Simulation summary

| Crystal | Space group | System | Method | Remark | Result |
|---|---|---|---|---|---|
| Al2Cs2As2S | C2/m | at 4 GPa | B3LYP | - | minimum optical phonon frequency ω_min at the Γ point (imaginary modes negative) 56.46 1/cm |
| Ga7P3As3Sb | R3m | - | GFN1-xTB (tight binding) | - | minimum optical phonon frequency ω_min at the Γ point (imaginary modes negative) 23.92 1/cm |
| Mg3RbCs2H9 | R-3m | -3% uniaxial strain along [11-20] | SevenNet-0 (machine-learned potential) | - | minimum optical phonon frequency ω_min at the Γ point (imaginary modes negative) 52.32 1/cm |
| NiMgO2 | I41/amd | - | HSE | not the ground state | minimum optical phonon frequency ω_min at the Γ point (imaginary modes negative) 202.8 1/cm |
| Nb3Ir | Pm-3n | +0.5% biaxial strain in the (001) plane | MACE-MPA-0 (machine-learned potential) | - | minimum optical phonon frequency ω_min at the Γ point (imaginary modes negative) 69.34 1/cm |
| ThSiSe | I4/mmm | +3% shear strain between [110] and [001] | GGA-PBEsol | - | minimum optical phonon frequency ω_min at the Γ point (imaginary modes negative) -150.6 1/cm |
| RhScLiSb | F-43m | - | PET-MAD-S 1.6 (machine-learned potential) | - | minimum optical phonon frequency ω_min at the Γ point (imaginary modes negative) 132.7 1/cm |
| InZn4La | Cmmm | - | GGA-PBEsol | - | minimum optical phonon frequency ω_min at the Γ point (imaginary modes negative) 56.86 1/cm; electron-phonon interaction constant lambda 0.311; electronic mean free path at T = 300 K 11.48 nm |
| epsilon-dititanium nitride | P42/mnm | +0.75% uniaxial strain along [110] | HSE | - | minimum optical phonon frequency ω_min at the Γ point (imaginary modes negative) 70.79 1/cm |
| Hf2PbC | P63/mmc | +1.5% biaxial strain in the (0001) plane | r²SCAN | - | minimum optical phonon frequency ω_min at the Γ point (imaginary modes negative) 44.82 1/cm |
| CdLiPTe4 | I-4 | - | HSE | - | minimum optical phonon frequency ω_min at the Γ point (imaginary modes negative) 27.83 1/cm |
| In3PtZr4 | P4/mmm | - | SevenNet-0 (machine-learned potential) | - | minimum optical phonon frequency ω_min at the Γ point (imaginary modes negative) 37.69 1/cm |
| GaPd3 | Pm-3m | - | DFT-LDA | - | minimum optical phonon frequency ω_min at the Γ point (imaginary modes negative) 121.2 1/cm |
| Sr2Au3Si | R-3m | - | HSE | - | minimum optical phonon frequency ω_min at the Γ point (imaginary modes negative) 20.58 1/cm |
| GaAl4Pt | P4/mmm | - | BEEF-vdW | - | minimum optical phonon frequency ω_min at the Γ point (imaginary modes negative) 95.08 1/cm |
| Pd2V3 | I4/mmm | - | GGA-PBEsol | - | minimum optical phonon frequency ω_min at the Γ point (imaginary modes negative) 103.7 1/cm |
| Ga2Ir2Gd | I4/mmm | - | MACE-MPA-0 (machine-learned potential) | - | minimum optical phonon frequency ω_min at the Γ point (imaginary modes negative) 67.51 1/cm |
| LaK2RbBr6 | R3 | +0.5% biaxial strain in the (0001) plane | GGA-PBEsol | - | minimum optical phonon frequency ω_min at the Γ point (imaginary modes negative) 35.25 1/cm; average electronic part of the relative permittivity 2.725; directionally averaged long-wavelength refractive index 1.651; linear birefringence (e-ray index minus o-ray index) -0.004 |
| γ-elemental nitrogen | - | at 2 GPa | HSE06+D3 | - | minimum optical phonon frequency ω_min at the Γ point (imaginary modes negative) 64.91 1/cm |
| SnGe6C | R3m | - | GGA-PBEsol | - | minimum optical phonon frequency ω_min at the Γ point (imaginary modes negative) 48.25 1/cm |
| ordered Cd0.5Zn0.5S0.5Se0.5 | P3m1 | -2.4% biaxial strain in the (0001) plane | PET-MAD-S 1.6 (machine-learned potential) | - | minimum optical phonon frequency ω_min at the Γ point (imaginary modes negative) 25.06 1/cm |
| HfLu2MgO6 | R3 | - | MACE-MPA-0 (machine-learned potential) | - | minimum optical phonon frequency ω_min at the Γ point (imaginary modes negative) 112.2 1/cm |
| LiAu2Si | Fm-3m | - | AM05 | - | minimum optical phonon frequency ω_min at the Γ point (imaginary modes negative) 79.32 1/cm |
| Zn4SnSe5 | Imm2 | +1% biaxial strain in the (001) plane | GGA-PBEsol | - | minimum optical phonon frequency ω_min at the Γ point (imaginary modes negative) 20.57 1/cm |